cubic CdO2 (Pa-3), at 300 K
functional: r²SCAN
cubic force at classical thermal amplitudes (% of harmonic): 21
percent of heat-carrying phonon scattering due to four-phonon processes: 7
coherences' conductivity κ_C as a percentage of total lattice thermal conductivity: 3

Mg3V2O8 (Cmce), at 600 kelvin
functional: r²SCAN
cubic force at classical thermal amplitudes (% of harmonic): 21
percent of heat-carrying phonon scattering due to four-phonon processes: 7
coherences' conductivity κ_C as a percentage of total lattice thermal conductivity: 18

BaAlGeH (P3m1), at 300 K
functional: r²SCAN
cubic force at classical thermal amplitudes (% of harmonic): 20
percent of heat-carrying phonon scattering due to four-phonon processes: 9
coherences' conductivity κ_C as a percentage of total lattice thermal conductivity: 0.00

Ga4CO4 (Cmc21), at 600 K
functional: r²SCAN
cubic force at classical thermal amplitudes (% of harmonic): 22
percent of heat-carrying phonon scattering due to four-phonon processes: 12
coherences' conductivity κ_C as a percentage of total lattice thermal conductivity: 4